According to DFT (r2SCAN), Ca6TiO8 in #225 (remark: without LO-TO splitting) has a top zone-centre optical mode of 587 1/cm.